DFT results

magnesium ruthenium oxide MgRu₂O₅ in Cmcm; r²SCAN; ΔE_f: -1.5 eV per atom
TaZr₃CN₃ in Pmm2; PBEsol; incompressibility: 280 GPa
molybdenum oxide MoO₃ in R3c, p-type transport; r2SCAN + SOC; Seebeck coefficient (1e+18 cm⁻³ doping, 600 K): 865 uV/K; Seebeck coefficient (1e+19 cm⁻³ doping, 600 K): 667 uV/K; Seebeck coefficient (1e+20 cm⁻³ doping, 600 K): 468 uV/K; Seebeck coefficient (1e+21 cm⁻³ doping, 600 K): 270 uV/K
ZnMnAl4Se8 in C2; r²SCAN; electron effective mass m_e* at 4° to [101]: 0.30 m_0; electron effective mass m_e* at 4° to [10−1]: 0.31 m_0; electron effective mass along b: 0.41 m_0
CdMg₄SeTe₄ in Imm2; r2SCAN+rVV10; harmonic average of the effective mass of holes over crystal directions: 0.476 m_0
manganese titanium selenide Mn₂TiSe₄ in P-1; r²SCAN; V/N: 21 Å³ per atom
Ca5Rh2Sb in I4/mcm; r²SCAN; total spin magnetic moment with spin-orbit coupling: 0.55 μB per formula unit
C13H9ClN2O4 in P-1; r2SCAN + SOC; r2SCAN-calculated gap including spin-orbit effects: 2.41 eV
barium magnesium tin sulfide Ba₂MgSnS₅ in Cmc2₁; r2SCAN+rVV10; band-gap shift per unit pressure: -8.6 meV/GPa; calculated band gap volume deformation potential: 0.35 eV; calculated direct band gap deformation potential ∂E_g,dir/∂ln V: 0.35 eV; bulk modulus (K): 40.6 GPa
zinc iron vanadium oxide ZnFe₂V₃O₁₁ in P-1; r2SCAN+U shifted to the HSE06 gap; n_∞: 2.34; ε_∞: 5.47; n(589 nm): 2.34; double refraction at long wavelengths: 0.159; birefringence Δn at 589 nm: 0.209; photon energy at which the direct absorption coefficient reaches 1 μm⁻¹: 1.16 eV
strontium calcium phosphide SrCaP₂ in P-62m, hole trapped by its own lattice distortion; r2SCAN+rVV10 (remark: no self-trapped carrier was found); E_ST: 0.00 eV
francium cesium silver telluride FrCsAg₂Te₂ in P-3m1; PBEsol; effective mass of electrons: 0.06 m_0
Hf(CN₂)₂ in Pbcn; r²SCAN; effective mass of electrons: 1.10 m_0
K₃Tm(PO₄)₂ in P2₁/m; HSE06; ε_∞: 2.62; RI: 1.62; n_max − n_min: 0.038; reflectivity below the band gap: 0.056; electronic dipole polarizability: 16.0 Å³ per formula unit
BiB₃O₆ in Pca2₁, Si(B) center, lattice site 4a (0.07 0.67 0.55), growth environment most favourable for its incorporation; r2SCAN with HSE06 band edges (remark: further charges may be stable); formation energy (E_F = E_g/2): 1.05 eV
lanthanum tin oxide La₃SnO in Imm2; r2SCAN+rVV10; ΔE_f: -1.6 eV per atom